Calculated properties

Ce$_2$RhIr$_3$Si$_4$ [P-4m2] / r2SCAN / DOS at E$_F$ with SOC 0.65 per eV per atom
Au$_3$AgZn$_4$ [R-3m] / PET-OMat-S (machine-learned potential) / wavenumber of the lowest-lying optical phonon at the Brillouin zone centre (negative if imaginary) 31.76 cm^-1
Cd$_4$Pd$_6$SnPb [C2/m] / PET-OMat-S (machine-learned potential) / wavenumber of the lowest-lying optical phonon at the Brillouin zone centre (negative if imaginary) 43.44 cm^-1
Fm-3m TiN(100)/Fm-3m CaSe(100) / r2SCAN+rVV10 / minimum interfacial distance 3.04 Å / interfacial dipole shift 0.383 eV
K$_2$BaNi$_3$O$_6$ [P-1] / r2SCAN+U / largest local moment 1.60 Bohr magnetons / magnetization 0.00 T / energy change from FM to the most stable non-FM ordering -13 meV per magnetic atom
SrNiPdGa$_2$ [I-4m2] / r2SCAN / density of states at the Fermi level 0.60 per eV per atom
TiIn23Al8P32 [P-42m] / r2SCANh / mean atomic volume 24 Å3/atom
ThNiAuGaAl [P4/nmm] / r2SCAN / mean atomic volume 18 Å3/atom
VSiO$_3$ [C2/c] / r2SCAN+U / net magnetic moment μ 0.0 μB per atom
InSnSb [P6$_3$mc] / r2SCAN+rVV10 / Re ε$_r$ at 633 nm wavelength -23 / imaginary dielectric function ε$_2$(633 nm) 30
Li$_2$CaNpBr$_8$ [P-1] / r2SCAN+U / distance between the nearest lithium and bromine atoms 2.49 Å / distance between the nearest neptunium and bromine atoms 2.73 Å / distance between the nearest calcium and bromine atoms 2.84 Å
GaAl$_2$P$_3$ [Cc], P vacancy defect (Vac$_{P}$), site 4a at 0.37 0.42 0.13 / r2SCAN with HSE06 band edges (remark: further charges may be stable) / (3+/+) charge transition level above the VBM 0.38 eV / (3+/+) charge transition level below the CBM 1.91 eV / (+/0) charge transition level above the VBM 1.43 eV / (+/0) charge transition level below the CBM 0.86 eV / (0/-) charge transition level above the VBM 1.53 eV / (0/-) charge transition level below the CBM 0.76 eV